Computed values

With DFT-LDA, we obtain for BaAlSnH (P3m1) an electron effective mass of 0.37 electron masses.
With r2SCAN+U, we obtain for CsCe2Br6 (cesium cerium bromide) (P-31m, no. 162) an electron effective mass of 8.80 electron masses.
Calculations on PtS (P42/m) with r2SCAN meta-GGA yield an electron effective mass of 0.66 electron masses.
With r2SCAN+rVV10, we obtain for Cs3MoS3 (C2/m) an electron effective mass of 2.40 electron masses.
With r2SCAN meta-GGA, we obtain for MgCd3SeTe3 (Amm2) an electron effective mass of 0.12 electron masses.
With r2SCAN+D3(BJ), we obtain for LaGeTe3 (P-31m) an electron effective mass of 0.48 electron masses.
With r2SCAN meta-GGA, we obtain for Sr6CdSn(BO3)6 (R-3, no. 148) an electron effective mass of 0.60 electron masses.
Calculations on TaF3Br (C2/m) with rVV10 (remark: doubtful) yield an electron effective mass of 4.70 electron masses.
With DFT (PBEsol), we obtain for BaSrCdP2 (barium strontium cadmium phosphide) (Cmc21, no. 36) (remark: doubtful) an electron effective mass of 0.18 electron masses.
With r2SCAN+U+rVV10, we obtain for CsWCl6 (cesium tungsten chloride) (C2/c, no. 15) an electron effective mass of 5.00 electron masses.
With r2SCAN meta-GGA, we obtain for GdPtSbO6 (P312) an electron effective mass of 2.90 electron masses.
Calculations on K3InCl6 (P21/c) with r2SCAN+rVV10 yield an electron effective mass of 0.85 electron masses.
With r2SCAN+U, we obtain for Ca2YMoO6 (calcium yttrium molybdenum oxide) (P21/c, no. 14) an electron effective mass of 1.20 electron masses.
With r2SCAN+D3(BJ), we obtain for C10H10I4N2Pt (C2/m, no. 12) an electron effective mass of 3.69 electron masses.
Calculations on C16H4F6P2Se2 (P-1) with r2SCAN+D3(BJ) yield an electron effective mass of 4.00 electron masses.
Calculations on CaScGa intermetallic (Pnma, no. 62) with r2SCAN meta-GGA yield an electron effective mass of 0.35 electron masses.
With r2SCAN meta-GGA, we obtain for CsTlBa2Br6 (cesium thallium barium bromide) (R3, no. 146) an electron effective mass of 1.09 electron masses.
With r2SCAN+rVV10, we obtain for C8H12Ag2FeN4O2S2 (P21/c) an electron effective mass of 0.68 electron masses.
With r2SCAN meta-GGA, we obtain for PmSmO2Cl2 (P4mm) an electron effective mass of 0.52 electron masses.
Calculations on TlMnGe2Br8 (P-1, no. 2) with r2SCAN+U+rVV10 yield an electron effective mass of 5.50 electron masses.
Calculations on SrLaON (Pmma, no. 51) with r2SCAN meta-GGA yield an electron effective mass of 0.41 electron masses.
Calculations on Tl2HgSnI4 (thallium mercury tin iodide) (C2/m, no. 12) with r2SCAN+rVV10 yield an electron effective mass of 0.32 electron masses.
Calculations on SrBaO4 (C2/m) with r2SCAN meta-GGA yield an electron effective mass of 0.59 electron masses.
Calculations on Cs2Li4BrCl5 (I-42m, no. 121) with DFT-LDA yield an electron effective mass of 0.64 electron masses.
With r2SCAN meta-GGA, we obtain for AgVF6 (silver vanadium fluoride) (R-3, no. 148) an electron effective mass of 10.00 electron masses.
Calculations on Cu2GeSeS2 (Cc, no. 9) with r2SCAN+D3(BJ)-ATM (remark: doubtful: the gap is so narrow that the bands may be inverted) yield an electron effective mass of 0.08 electron masses.
Calculations on Pb2Ta2O7 (lead tantalum oxide) (C2/m, no. 12) with DFT (PBEsol) yield an electron effective mass of 1.01 electron masses.
With r2SCAN+rVV10, we obtain for CsLiAg2Cl4 (cesium lithium silver chloride) (I-42m, no. 121) an electron effective mass of 0.42 electron masses.
With MS2, we obtain for TiMnRhGe (titanium manganese rhodium germanide) (F-43m, no. 216) an electron effective mass of 3.55 electron masses.
With r2SCAN+rVV10, we obtain for C15H18O3 (C2) an electron effective mass of 3.70 electron masses.
With r2SCAN+rVV10, we obtain for SbI5Cl6 (P-1, no. 2) an electron effective mass of 1.60 electron masses.
With rVV10, we obtain for LuSc3C2Cl4 (Pm, no. 6) (remark: doubtful: it relaxed to a cell whose proportions differ from the given one's by over 8%) an electron effective mass of 0.60 electron masses.